Calculated properties

Task: estimate the PET-MAD-S 1.6 (machine-learned potential) result for rhombohedral YNaPo₂ (R-3m).
Answer: cell volume (hexagonal axes) 401.6 Å³, number of atoms in the cell 12 and volume per atom 33.46 Å³

Q: What does vdW-DF-C09 give for TaNbW2S8 (P-6m2)?
A: The cell volume V is 215.9 Å³ and the number of formula units Z is 1.

Task: estimate the r2SCAN result for Nb7VO20 (Immm).
Answer: unit cell volume (112 atoms) 1562 Å³ and volume per atom 13.95 Å³

Q: What does r2SCAN give for orthorhombic TiHgCu₂S₂Se₂ (Fmm2)?
A: The volume of the unit cell is 696.0 Å³ and the number of formula units Z is 4.